First-principles data

Formula; Symmetry; Functional; Result
Zr4MoZn3; P4/mmm, tetragonal; r2SCAN meta-GGA; "interband contribution to ε_2 at 0.5 eV 58; interband contribution to ε_2 at 0.75 eV 35; interband contribution to ε_2 at 1 eV 34; interband contribution to ε_2 at 1.25 eV 32; interband contribution to ε_2 at 1.5 eV 23; interband contribution to ε_2 at 2 eV 22"
Ca2Mg2Zn; R-3m, rhombohedral; r2SCAN meta-GGA; "interband contribution to ε_2 at 0.5 eV 60; interband contribution to ε_2 at 0.75 eV 50; interband contribution to ε_2 at 1 eV 52; interband contribution to ε_2 at 1.25 eV 29; interband contribution to ε_2 at 1.5 eV 14; interband contribution to ε_2 at 2 eV 9.0"
SrMg2PtIn; I4mm, tetragonal; r2SCAN meta-GGA; "interband contribution to ε_2 at 3 eV 6.3; interband contribution to ε_2 at 5 eV 3.7"
Zn2Ga2Sn; I4/mmm, tetragonal; r2SCAN meta-GGA; "interband contribution to ε_2 at 3 eV 11; interband contribution to ε_2 at 5 eV 2.2"
Y2Rh2Ir3B4; Fmmm; r2SCAN meta-GGA; "interband contribution to ε_2 at 3 eV 14; interband contribution to ε_2 at 5 eV 8.8"
Zr2CrB6; P6/mmm, hexagonal; r2SCAN meta-GGA; "interband contribution to ε_2 at 3 eV 15; interband contribution to ε_2 at 5 eV 9.8"
Y3Pt2Zn; P4/mmm, tetragonal; r2SCAN meta-GGA; "interband contribution to ε_2 at 0.5 eV 52; interband contribution to ε_2 at 0.75 eV 58; interband contribution to ε_2 at 1 eV 33; interband contribution to ε_2 at 1.25 eV 21; interband contribution to ε_2 at 1.5 eV 14; interband contribution to ε_2 at 2 eV 11"
ZrCu2Zn3; P6/mmm, hexagonal; r2SCAN meta-GGA; "interband contribution to ε_2 at 0.5 eV 84; interband contribution to ε_2 at 0.75 eV 49; interband contribution to ε_2 at 1 eV 36; interband contribution to ε_2 at 1.25 eV 34; interband contribution to ε_2 at 1.5 eV 26; interband contribution to ε_2 at 2 eV 13"
LaFeNi3Cu; P-6m2, hexagonal; r2SCAN meta-GGA; "interband contribution to ε_2 at 3 eV 13; interband contribution to ε_2 at 5 eV 6.7"
TaFeRuIr; Pmmm, orthorhombic; r2SCAN meta-GGA; "interband contribution to ε_2 at 0.5 eV 61; interband contribution to ε_2 at 0.75 eV 55; interband contribution to ε_2 at 1 eV 42; interband contribution to ε_2 at 1.25 eV 34; interband contribution to ε_2 at 1.5 eV 26; interband contribution to ε_2 at 2 eV 25"
La2Ir2Te; P63/mmc, hexagonal; r2SCAN+rVV10; "interband contribution to ε_2 at 3 eV 18; interband contribution to ε_2 at 5 eV 8.1"
KCuZrTe2Se; Cmcm, orthorhombic; r2SCAN+rVV10; "interband contribution to ε_2 at 3 eV 4.5; interband contribution to ε_2 at 5 eV 7.1"
Ba2Ag3ZnSb4; P-4m2, tetragonal; r2SCAN+rVV10; "interband contribution to ε_2 at 3 eV 15; interband contribution to ε_2 at 5 eV 7.0"
TiAuIn; P63/mmc; r2SCAN meta-GGA; "interband contribution to ε_2 at 0.5 eV 35; interband contribution to ε_2 at 0.75 eV 32; interband contribution to ε_2 at 1 eV 26; interband contribution to ε_2 at 1.25 eV 25; interband contribution to ε_2 at 1.5 eV 23; interband contribution to ε_2 at 2 eV 20"
Ru5Pt; Amm2, orthorhombic; r2SCAN meta-GGA; "interband contribution to ε_2 at 3 eV 33; interband contribution to ε_2 at 5 eV 8.4"
Y3ZnC; Pnma; r2SCAN meta-GGA; "interband contribution to ε_2 at 3 eV 11; interband contribution to ε_2 at 5 eV 5.1"
Sr2PtGa10; I4/mmm; r2SCAN meta-GGA; "interband contribution to ε_2 at 0.5 eV 55; interband contribution to ε_2 at 0.75 eV 51; interband contribution to ε_2 at 1 eV 33; interband contribution to ε_2 at 1.25 eV 26; interband contribution to ε_2 at 1.5 eV 18; interband contribution to ε_2 at 2 eV 20"
Y3RhPt2Zn2In; Amm2, orthorhombic; r2SCAN meta-GGA; "interband contribution to ε_2 at 0.5 eV 96; interband contribution to ε_2 at 0.75 eV 54; interband contribution to ε_2 at 1 eV 30; interband contribution to ε_2 at 1.25 eV 24; interband contribution to ε_2 at 1.5 eV 19; interband contribution to ε_2 at 2 eV 11"
Y3Ti3Rh9Si2; P-62m; r2SCAN meta-GGA; "interband contribution to ε_2 at 3 eV 18; interband contribution to ε_2 at 5 eV 9.6"
La6As2PS3; C2/m, monoclinic; r2SCAN+rVV10; "interband contribution to ε_2 at 0.5 eV 4.5; interband contribution to ε_2 at 0.75 eV 1.2; interband contribution to ε_2 at 1 eV 0.51; interband contribution to ε_2 at 1.25 eV 0.31; interband contribution to ε_2 at 1.5 eV 0.27; interband contribution to ε_2 at 2 eV 1.0"
Sr3Ag2Ga9; Immm, orthorhombic; r2SCAN meta-GGA; "interband contribution to ε_2 at 0.5 eV 60; interband contribution to ε_2 at 0.75 eV 46; interband contribution to ε_2 at 1 eV 33; interband contribution to ε_2 at 1.25 eV 31; interband contribution to ε_2 at 1.5 eV 33; interband contribution to ε_2 at 2 eV 28"
Ni4BiSb12; Im-3, cubic; r2SCAN meta-GGA; "interband contribution to ε_2 at 3 eV 19; interband contribution to ε_2 at 5 eV 6.8"
NbMnAu2; P4/mmm, tetragonal; r2SCAN meta-GGA; "interband contribution to ε_2 at 3 eV 11; interband contribution to ε_2 at 5 eV 11"
Sc4AsPTe2; P2/m, monoclinic; r2SCAN meta-GGA; "interband contribution to ε_2 at 3 eV 8.8; interband contribution to ε_2 at 5 eV 9.1"
Hf2Ni2Ir2ZnAl; P-4m2, tetragonal; r2SCAN meta-GGA; "interband contribution to ε_2 at 3 eV 12; interband contribution to ε_2 at 5 eV 14"
Ti3NiAl3Si2; P-62m; r2SCAN meta-GGA; "interband contribution to ε_2 at 3 eV 18; interband contribution to ε_2 at 5 eV 12"
Lu4Ru7Ge6; Im-3m; r2SCAN meta-GGA; "interband contribution to ε_2 at 0.5 eV 49; interband contribution to ε_2 at 0.75 eV 40; interband contribution to ε_2 at 1 eV 28; interband contribution to ε_2 at 1.25 eV 32; interband contribution to ε_2 at 1.5 eV 23; interband contribution to ε_2 at 2 eV 25"
MnVS4; C2/m, monoclinic; r2SCAN+rVV10; "interband contribution to ε_2 at 0.5 eV 29; interband contribution to ε_2 at 0.75 eV 17; interband contribution to ε_2 at 1 eV 9.4; interband contribution to ε_2 at 1.25 eV 9.8; interband contribution to ε_2 at 1.5 eV 11; interband contribution to ε_2 at 2 eV 12"
Zr6NiTe2; P-62m, hexagonal; r2SCAN meta-GGA; "interband contribution to ε_2 at 0.5 eV 48; interband contribution to ε_2 at 0.75 eV 43; interband contribution to ε_2 at 1 eV 36; interband contribution to ε_2 at 1.25 eV 37; interband contribution to ε_2 at 1.5 eV 27; interband contribution to ε_2 at 2 eV 21"
ZrNi4Cu; F-43m, cubic; r2SCAN meta-GGA; "interband contribution to ε_2 at 0.5 eV 34; interband contribution to ε_2 at 0.75 eV 96; interband contribution to ε_2 at 1 eV 57; interband contribution to ε_2 at 1.25 eV 42; interband contribution to ε_2 at 1.5 eV 45; interband contribution to ε_2 at 2 eV 21"
ordered MnFeCoGa0.5Al0.5; P-4m2, tetragonal; r2SCAN meta-GGA; "interband contribution to ε_2 at 0.5 eV 33; interband contribution to ε_2 at 0.75 eV 14; interband contribution to ε_2 at 1 eV 18; interband contribution to ε_2 at 1.25 eV 22; interband contribution to ε_2 at 1.5 eV 29; interband contribution to ε_2 at 2 eV 24"
Nb2Fe3Ge; P63/mmc, hexagonal; r2SCAN meta-GGA; "interband contribution to ε_2 at 0.5 eV 100; interband contribution to ε_2 at 0.75 eV 66; interband contribution to ε_2 at 1 eV 49; interband contribution to ε_2 at 1.25 eV 35; interband contribution to ε_2 at 1.5 eV 32; interband contribution to ε_2 at 2 eV 23"